Simulation summary

* a-B7Co72Fe10Ta11: r2SCAN (remark: a learned potential made the glass) S_vib(300 K) 3.55 k_B per atom, zero-point energy per atom 39.0 meV/atom